We ran PET-OMat-S (machine-learned potential) on Nb2MoIr (Fm-3m) and found that its unit cell volume is 265.9 Å³ and its number of formula units Z is 4.
When YZrPd2 (Amm2) is calculated with DFT-r2SCAN, the unit cell volume is 163.8 Å³ and the number of formula units Z is 2.
We ran DFT-r2SCAN on WHf3O8 (Immm) and found that its unit cell volume is 292.1 Å³ and its number of formula units Z is 2.
When Pb3HfNb2O9 (Cmmm) is calculated with PET-OMat-S (machine-learned potential), the unit cell volume is 421.5 Å³ and the number of formula units Z is 2.
We ran r2SCAN+U on Li12Mo5O17 (P-1) and found that its unit cell volume is 627.6 Å³ and its number of atoms in the cell is 68.
When CaPd7 (Fm-3m) is calculated with DFT (LDA), the unit cell volume (Z = 4) is 477.6 Å³.
When AuGeN (P63mc) is calculated with DFT-r2SCAN, the unit cell volume (Z = 2) is 87.24 Å³.
We ran DFT-r2SCAN on Mg4SiAs (Cmmm) and found that its unit cell volume (Z = 2) is 292.8 Å³.
When SrNiAs2 (Cmcm) is calculated with DFT-PBEsol, the unit cell volume (16 atoms) is 310.4 Å³.
We ran rigid-ion Morse (force field) on Mg3NiO4 (Pm-3m) and found that its unit cell volume (Z = 1) is 75.53 Å³.
We ran PET-OMAD-S (machine-learned potential) on Rh2Zn (I4/mmm) and found that its unit cell volume (6 atoms) is 80.08 Å³ and its volume per atom is 13.35 Å³.
When Hg5STe4 (R3m) is calculated with PET-MAD-S 1.6 (machine-learned potential), the unit cell volume (hexagonal axes, 30 atoms) is 1009 Å³.
We ran PET-OMAD-S+D3(BJ) (machine-learned potential) on MgHg3Se3Te (P3m1) and found that its unit cell volume (8 atoms) is 228.3 Å³.
When CaSiO3 (Imma) is calculated with DFT-r2SCAN, the unit cell volume is 182.2 Å³, the number of formula units Z is 4 and the volume per atom is 9.110 Å³.
We ran DFT-r2SCAN on Mn2GaGe (I4/mmm) and found that its unit cell volume (8 atoms) is 113.7 Å³ and its volume per atom is 14.21 Å³.
We ran PET-MAD-S 1.6 (machine-learned potential) on TeSe2 (P43212) and found that its unit cell volume (Z = 4) is 372.8 Å³.